amorphous HfO2-Nb2O5 (molar ratio 97.4:2.6) / r²SCAN+rVV10 (remark: a learned potential made the glass) / vibrational entropy at 300 K: 2.41 k_B per atom / zero-point energy: 68.1 meV/atom
BaAg3F12 (space group R-3c) / r2SCAN / energy above hull: 54 meV/atom / cohesive energy: 2.98 eV/atom / states at Fermi level: 0.60 per eV per atom / unenhanced Sommerfeld coefficient: 22.6 mJ/(mol K²) / density: 4.94 g/cm³
FrCoAmSe3 (space group Cmcm) / r²SCAN+rVV10 / energy above hull: 0.0 meV/atom / states at Fermi level: 0.42 per eV per atom / unenhanced Sommerfeld coefficient: 5.94 mJ/(mol K²) / density: 6.89 g/cm³ / formation energy with spin-orbit coupling: -1.294 eV/atom
MnNi6Ga5 (space group Cmmm) / r2SCAN / energy above hull: 31 meV/atom / cohesive energy: 4.15 eV/atom / states at Fermi level: 0.44 per eV per atom / unenhanced Sommerfeld coefficient: 12.5 mJ/(mol K²) / density: 8.73 g/cm³
Hg3CdSe4 (space group Pmn2_1) / r²SCAN+rVV10 / energy above hull: 25 meV/atom / cohesive energy: 2.14 eV/atom / states at Fermi level: 0.004 per eV per atom / unenhanced Sommerfeld coefficient: 0.064 mJ/(mol K²) / density: 7.40 g/cm³ / formation energy with spin-orbit coupling: -0.355 eV/atom
ScPdGa (space group P-6m2) / PBEsol+DMFT / electronic heat capacity coefficient γ: 3.420 mJ/(mol K²)
LaNi2GeP (space group I4mm) / r2SCAN / energy above hull: 30 meV/atom / cohesive energy: 4.99 eV/atom / states at Fermi level: 0.48 per eV per atom / unenhanced Sommerfeld coefficient: 5.70 mJ/(mol K²) / density: 7.32 g/cm³
YMnNiP2 (space group I-4m2) / PBEsol+DMFT / electronic heat capacity coefficient γ: 18.835 mJ/(mol K²)